| Crystal | Space group | System | Theory | Mean isomer shift against EuF3 [mm/s] |
|---|---|---|---|---|
| Al₅Cu₅Eu₂ | Pmmm | 151Eu Mössbauer spectrum | DFT-r2SCAN | -6.5 |
| EuTeO₄ | P2 | 151Eu Mössbauer spectrum | DFT-r2SCAN | -4.0 |